According to r2SCAN, tetragonal YNi2Al2 (P4/nmm, tetragonal) has an electric field gradient Vzz at Y of 3.00 ×10²¹ V/m² and an asymmetry parameter of the electric field gradient at Y of 0.00.
According to r2SCAN+U, tetragonal Fr2MoOF5 (I4mm, tetragonal) has an electric field gradient Vzz at O of -5.46 ×10²¹ V/m², an asymmetry parameter of the electric field gradient at O of 0.00, a magnitude of CQ(O) of 3.38 MHz and a highest pure quadrupole resonance frequency of oxygen of 1.01 MHz.
At the r2SCAN level, monoclinic Sr2AgIn2 (C2/m, monoclinic) shows an electric field gradient Vzz at Ag of 6.49 ×10²¹ V/m² and an asymmetry parameter of the electric field gradient at Ag of 0.49.
At the r2SCAN level, La2Ni15Rh2 (R-3m) shows an electric field gradient Vzz at La of 3.53 ×10²¹ V/m², an asymmetry parameter of the electric field gradient at La of 0.00, a magnitude of CQ(La) of 17.6 MHz, a highest pure quadrupole resonance frequency of lanthanum of 3.76 MHz, an electric field gradient Vzz at Rh of 2.42 ×10²¹ V/m² and an asymmetry parameter of the electric field gradient at Rh of 0.00.
According to r2SCAN, MgRhCu (Imma) has an electric field gradient Vzz at Mg of 0.79 ×10²¹ V/m², an asymmetry parameter of the electric field gradient at Mg of 0.98, a magnitude of CQ(Mg) of 3.79 MHz, a highest pure quadrupole resonance frequency of magnesium of 1.00 MHz, an electric field gradient Vzz at Rh of -7.09 ×10²¹ V/m² and an asymmetry parameter of the electric field gradient at Rh of 0.01.
According to r2SCAN, monoclinic Ti4Nb2In3 (C2/m, monoclinic) has an electric field gradient Vzz at Nb of 4.12 ×10²¹ V/m², an asymmetry parameter of the electric field gradient at Nb of 0.97, a magnitude of CQ(Nb) of 31.8 MHz and a highest pure quadrupole resonance frequency of niobium of 4.88 MHz.
According to r2SCAN, tetragonal Pt7SnGe2 (I4/mmm, tetragonal) has an electric field gradient Vzz at Sn of 0.09 ×10²¹ V/m² and an asymmetry parameter of the electric field gradient at Sn of 0.00.
At the r2SCAN+U level, tetragonal MgFeTiO4 (P41, tetragonal) shows an electric field gradient Vzz at Mg of 0.40 ×10²¹ V/m², an asymmetry parameter of the electric field gradient at Mg of 0.25, a magnitude of CQ(Mg) of 1.92 MHz, a highest pure quadrupole resonance frequency of magnesium of 0.568 MHz, an electric field gradient Vzz at Fe of 14.8 ×10²¹ V/m² and an asymmetry parameter of the electric field gradient at Fe of 0.20.
According to r2SCAN, trigonal Ba3Y2TcO9 (P-3m1, trigonal) has an electric field gradient Vzz at Y of -0.58 ×10²¹ V/m², an asymmetry parameter of the electric field gradient at Y of 0.00, an electric field gradient Vzz at Tc of -11.6 ×10²¹ V/m², an asymmetry parameter of the electric field gradient at Tc of 0.00, a magnitude of CQ(Tc) of 36.2 MHz and a highest pure quadrupole resonance frequency of technetium of 6.03 MHz.
At the r2SCAN+rVV10 level, orthorhombic RbGe2Br5 (Cmcm, orthorhombic) shows an electric field gradient Vzz at Rb of 0.93 ×10²¹ V/m², an asymmetry parameter of the electric field gradient at Rb of 0.09, a magnitude of CQ(Rb) of 3.02 MHz, a highest pure quadrupole resonance frequency of rubidium of 1.51 MHz, an electric field gradient Vzz at Ge of -2.86 ×10²¹ V/m² and an asymmetry parameter of the electric field gradient at Ge of 0.63.
At the r2SCAN level, rhombohedral Ca3Pt8Bi (R3m, rhombohedral) shows an electric field gradient Vzz at Bi of 15.8 ×10²¹ V/m², an asymmetry parameter of the electric field gradient at Bi of 0.00, a magnitude of CQ(Bi) of 161 MHz and a highest pure quadrupole resonance frequency of bismuth of 26.9 MHz.
At the r2SCAN+rVV10 level, orthorhombic C2H7IN6 (Pna21, orthorhombic) shows an electric field gradient Vzz at I of 8.71 ×10²¹ V/m², an asymmetry parameter of the electric field gradient at I of 0.32, a magnitude of CQ(I) of 145 MHz and a highest pure quadrupole resonance frequency of iodine of 42.6 MHz.